First-principles data

We ran DFT-r2SCAN on Ga₂Y₄Te (I-42d) and found that its plasma energy ħω_p is 0.86 eV, its root-mean-square Fermi velocity is 2.29 ×10⁵ m/s, its ρλ is 187 ×10⁻¹⁶ Ω m², its ħω_p,min is 0.83 eV, its largest intraband plasma frequency is 0.90 eV and its ρλ product along the best axis is 159 ×10⁻¹⁶ Ω m².

We ran DFT-r2SCAN on RuSr₃N₃ (P6₃/m) and found that its plasma energy ħω_p is 0.96 eV, its root-mean-square Fermi velocity is 2.03 ×10⁵ m/s, its ρλ is 121 ×10⁻¹⁶ Ω m², its ħω_p,min is 0.59 eV, its largest intraband plasma frequency is 1.44 eV and its ρλ product along the best axis is 53.6 ×10⁻¹⁶ Ω m².

We ran DFT-r2SCAN on Pt₂PdCoLa₈ (P2/m) and found that its plasma energy ħω_p is 1.97 eV, its root-mean-square Fermi velocity is 2.62 ×10⁵ m/s, its ρλ is 36.4 ×10⁻¹⁶ Ω m², its ħω_p,min is 1.70 eV, its largest intraband plasma frequency is 2.32 eV and its ρλ product along the best axis is 28.0 ×10⁻¹⁶ Ω m².

When AuAg₂Ba₂ (C2/m) is calculated with DFT-r2SCAN, the plasma energy ħω_p is 2.68 eV, the root-mean-square Fermi velocity is 3.73 ×10⁵ m/s, the ρλ is 29.2 ×10⁻¹⁶ Ω m², the ħω_p,min is 2.43 eV, the largest intraband plasma frequency is 2.99 eV and the ρλ product along the best axis is 24.8 ×10⁻¹⁶ Ω m².

We ran DFT-r2SCAN on orthorhombic manganese monophosphide (Pnma) and found that its plasma energy ħω_p is 2.59 eV, its root-mean-square Fermi velocity is 2.61 ×10⁵ m/s, its ρλ is 20.1 ×10⁻¹⁶ Ω m², its ħω_p,min is 2.38 eV, its largest intraband plasma frequency is 2.83 eV and its ρλ product along the best axis is 17.9 ×10⁻¹⁶ Ω m².

When InPdBa₆ (C2/m) is calculated with r2SCAN+rVV10, the plasma energy ħω_p is 1.59 eV, the root-mean-square Fermi velocity is 2.54 ×10⁵ m/s, the ρλ is 53.8 ×10⁻¹⁶ Ω m², the ħω_p,min is 1.40 eV, the largest intraband plasma frequency is 1.80 eV and the ρλ product along the best axis is 43.2 ×10⁻¹⁶ Ω m².

When Fe3Rh4Si (I4/mmm) is calculated with DFT-r2SCAN, the plasma energy ħω_p is 4.17 eV, the root-mean-square Fermi velocity is 4.23 ×10⁵ m/s, the ρλ is 15.7 ×10⁻¹⁶ Ω m², the ħω_p,min is 4.08 eV, the largest intraband plasma frequency is 4.34 eV and the ρλ product along the best axis is 15.3 ×10⁻¹⁶ Ω m².

We ran DFT-r2SCAN on In₄CuPdSc₂ (Amm2) and found that its plasma energy ħω_p is 3.39 eV, its root-mean-square Fermi velocity is 5.04 ×10⁵ m/s, its ρλ is 23.1 ×10⁻¹⁶ Ω m², its ħω_p,min is 3.23 eV, its largest intraband plasma frequency is 3.58 eV and its ρλ product along the best axis is 19.8 ×10⁻¹⁶ Ω m².

When InPt₃Mg₃ (R-3m) is calculated with DFT-r2SCAN, the plasma energy ħω_p is 5.40 eV, the root-mean-square Fermi velocity is 6.85 ×10⁵ m/s, the ρλ is 13.1 ×10⁻¹⁶ Ω m², the ħω_p,min is 5.36 eV, the largest intraband plasma frequency is 5.42 eV and the ρλ product along the best axis is 13.1 ×10⁻¹⁶ Ω m².

When AlAg₃La (I4mm) is calculated with DFT-r2SCAN, the plasma energy ħω_p is 4.87 eV, the root-mean-square Fermi velocity is 5.41 ×10⁵ m/s, the ρλ is 12.1 ×10⁻¹⁶ Ω m², the ħω_p,min is 4.87 eV, the largest intraband plasma frequency is 4.88 eV and the ρλ product along the best axis is 11.2 ×10⁻¹⁶ Ω m².

When Ga₃Ba₃Si (Imm2) is calculated with DFT-r2SCAN, the plasma energy ħω_p is 1.60 eV, the root-mean-square Fermi velocity is 2.56 ×10⁵ m/s, the ρλ is 53.7 ×10⁻¹⁶ Ω m², the ħω_p,min is 0.91 eV, the largest intraband plasma frequency is 1.89 eV and the ρλ product along the best axis is 37.1 ×10⁻¹⁶ Ω m².

When Cu₆PdNi (P4/mmm) is calculated with DFT-r2SCAN, the plasma energy ħω_p is 6.38 eV, the root-mean-square Fermi velocity is 6.66 ×10⁵ m/s, the ρλ is 8.55 ×10⁻¹⁶ Ω m², the ħω_p,min is 6.37 eV, the largest intraband plasma frequency is 6.38 eV and the ρλ product along the best axis is 8.32 ×10⁻¹⁶ Ω m².

When Cr₂K₃Cl₇ (I4/mmm) is calculated with r2SCAN+U+rVV10, the plasma energy ħω_p is 1.69 eV, the root-mean-square Fermi velocity is 4.22 ×10⁵ m/s, the ρλ is 90.2 ×10⁻¹⁶ Ω m², the ħω_p,min is 0.15 eV, the largest intraband plasma frequency is 2.07 eV and the ρλ product along the best axis is 60.4 ×10⁻¹⁶ Ω m².

When Ga₆Sr₅ (Cmmm) is calculated with DFT-r2SCAN, the plasma energy ħω_p is 2.48 eV, the root-mean-square Fermi velocity is 3.19 ×10⁵ m/s, the ρλ is 27.2 ×10⁻¹⁶ Ω m², the ħω_p,min is 1.40 eV, the largest intraband plasma frequency is 3.15 eV and the ρλ product along the best axis is 16.7 ×10⁻¹⁶ Ω m².

We ran r2SCAN+rVV10 on NpCu₂Li₂Te₄ (C2/m) and found that its plasma energy ħω_p is 2.18 eV, its root-mean-square Fermi velocity is 3.98 ×10⁵ m/s, its ρλ is 43.5 ×10⁻¹⁶ Ω m², its ħω_p,min is 1.04 eV, its largest intraband plasma frequency is 3.20 eV and its ρλ product along the best axis is 22.5 ×10⁻¹⁶ Ω m².

When In₂MgCa (Pnma) is calculated with DFT-r2SCAN, the plasma energy ħω_p is 2.94 eV, the root-mean-square Fermi velocity is 4.90 ×10⁵ m/s, the ρλ is 29.9 ×10⁻¹⁶ Ω m², the ħω_p,min is 2.49 eV, the largest intraband plasma frequency is 3.36 eV and the ρλ product along the best axis is 24.7 ×10⁻¹⁶ Ω m².

When Pt₃La₂P (Fmmm) is calculated with DFT-r2SCAN, the plasma energy ħω_p is 2.09 eV, the root-mean-square Fermi velocity is 3.20 ×10⁵ m/s, the ρλ is 40.7 ×10⁻¹⁶ Ω m², the ħω_p,min is 2.02 eV, the largest intraband plasma frequency is 2.17 eV and the ρλ product along the best axis is 35.4 ×10⁻¹⁶ Ω m².

When GaAgBa₂ (P4/mmm) is calculated with DFT-r2SCAN, the plasma energy ħω_p is 3.61 eV, the root-mean-square Fermi velocity is 5.70 ×10⁵ m/s, the ρλ is 22.7 ×10⁻¹⁶ Ω m², the ħω_p,min is 3.50 eV, the largest intraband plasma frequency is 3.82 eV and the ρλ product along the best axis is 20.5 ×10⁻¹⁶ Ω m².

We ran DFT-r2SCAN on Zn₄Th (I4/mmm) and found that its plasma energy ħω_p is 5.17 eV, its root-mean-square Fermi velocity is 6.72 ×10⁵ m/s, its ρλ is 12.8 ×10⁻¹⁶ Ω m², its ħω_p,min is 5.16 eV, its largest intraband plasma frequency is 5.20 eV and its ρλ product along the best axis is 12.3 ×10⁻¹⁶ Ω m².

We ran DFT-r2SCAN on TiNi2Au (Pmmn) and found that its plasma energy ħω_p is 3.73 eV, its root-mean-square Fermi velocity is 3.61 ×10⁵ m/s, its ρλ is 13.5 ×10⁻¹⁶ Ω m², its ħω_p,min is 3.04 eV, its largest intraband plasma frequency is 4.09 eV and its ρλ product along the best axis is 10.6 ×10⁻¹⁶ Ω m².

When bcc elemental potassium is calculated with DFT-r2SCAN, the plasma energy ħω_p is 4.22 eV, the root-mean-square Fermi velocity is 8.32 ×10⁵ m/s and the ρλ is 22.9 ×10⁻¹⁶ Ω m². Experiment gives it a plasma energy of 3.94 eV (from optical plasma edge, core polarisation neglected).

We ran DFT-r2SCAN on Pd₂Ni₂Ti₂HfAs₄ (Pm) and found that its plasma energy ħω_p is 1.02 eV, its root-mean-square Fermi velocity is 2.03 ×10⁵ m/s, its ρλ is 107 ×10⁻¹⁶ Ω m², its ħω_p,min is 0.85 eV, its largest intraband plasma frequency is 1.10 eV and its ρλ product along the best axis is 93.7 ×10⁻¹⁶ Ω m².

When Ga₄Rh₂Ca₃ (C2/m) is calculated with DFT-r2SCAN, the plasma energy ħω_p is 3.34 eV, the root-mean-square Fermi velocity is 4.92 ×10⁵ m/s, the ρλ is 23.5 ×10⁻¹⁶ Ω m², the ħω_p,min is 1.86 eV, the largest intraband plasma frequency is 4.29 eV and the ρλ product along the best axis is 15.1 ×10⁻¹⁶ Ω m².

We ran DFT-r2SCAN on IrMo₂Ta₃ (Cmmm) and found that its plasma energy ħω_p is 4.50 eV, its root-mean-square Fermi velocity is 6.00 ×10⁵ m/s, its ρλ is 15.3 ×10⁻¹⁶ Ω m², its ħω_p,min is 4.18 eV, its largest intraband plasma frequency is 4.80 eV and its ρλ product along the best axis is 13.2 ×10⁻¹⁶ Ω m².

We ran DFT-r2SCAN on Au₇Sr₂Sb (P-4m2) and found that its plasma energy ħω_p is 4.33 eV, its root-mean-square Fermi velocity is 7.59 ×10⁵ m/s, its ρλ is 20.9 ×10⁻¹⁶ Ω m², its ħω_p,min is 3.12 eV, its largest intraband plasma frequency is 4.82 eV and its ρλ product along the best axis is 17.3 ×10⁻¹⁶ Ω m².

When Ni₅BaSi₃ (Cmcm) is calculated with DFT-r2SCAN, the plasma energy ħω_p is 2.81 eV, the root-mean-square Fermi velocity is 3.05 ×10⁵ m/s, the ρλ is 20.4 ×10⁻¹⁶ Ω m², the ħω_p,min is 2.47 eV, the largest intraband plasma frequency is 3.33 eV and the ρλ product along the best axis is 14.8 ×10⁻¹⁶ Ω m².

We ran DFT-r2SCAN on CuTbSi (P6₃/mmc) and found that its plasma energy ħω_p is 2.89 eV, its root-mean-square Fermi velocity is 3.74 ×10⁵ m/s, its ρλ is 28.2 ×10⁻¹⁶ Ω m², its ħω_p,min is 1.94 eV, its largest intraband plasma frequency is 3.27 eV and its ρλ product along the best axis is 23.1 ×10⁻¹⁶ Ω m².

We ran DFT-r2SCAN on IrCr (Cmmm) and found that its plasma energy ħω_p is 3.57 eV, its root-mean-square Fermi velocity is 3.40 ×10⁵ m/s, its ρλ is 15.5 ×10⁻¹⁶ Ω m², its ħω_p,min is 2.58 eV, its largest intraband plasma frequency is 4.26 eV and its ρλ product along the best axis is 10.9 ×10⁻¹⁶ Ω m².

We ran r2SCAN+rVV10 on RhNiTe₄ (C2/m) and found that its plasma energy ħω_p is 4.17 eV, its root-mean-square Fermi velocity is 6.71 ×10⁵ m/s, its ρλ is 20.5 ×10⁻¹⁶ Ω m², its ħω_p,min is 3.31 eV, its largest intraband plasma frequency is 4.61 eV and its ρλ product along the best axis is 17.3 ×10⁻¹⁶ Ω m².

When Zn₃PdY₃Si₂ (P-62m) is calculated with DFT-r2SCAN, the plasma energy ħω_p is 2.79 eV, the root-mean-square Fermi velocity is 3.57 ×10⁵ m/s, the ρλ is 25.7 ×10⁻¹⁶ Ω m², the ħω_p,min is 2.56 eV, the largest intraband plasma frequency is 3.20 eV and the ρλ product along the best axis is 20.3 ×10⁻¹⁶ Ω m².

When BiGe2Te4 (Cmcm) is calculated with r2SCAN+rVV10, the plasma energy ħω_p is 2.67 eV, the root-mean-square Fermi velocity is 3.72 ×10⁵ m/s, the ρλ is 27.8 ×10⁻¹⁶ Ω m², the ħω_p,min is 2.15 eV, the largest intraband plasma frequency is 3.35 eV and the ρλ product along the best axis is 18.1 ×10⁻¹⁶ Ω m².

When Ca2Cu3Al (P63/mmc) is calculated with DFT-r2SCAN, the plasma energy ħω_p is 3.97 eV, the root-mean-square Fermi velocity is 4.65 ×10⁵ m/s, the ρλ is 16.4 ×10⁻¹⁶ Ω m², the ħω_p,min is 3.44 eV, the largest intraband plasma frequency is 4.86 eV and the ρλ product along the best axis is 11.1 ×10⁻¹⁶ Ω m².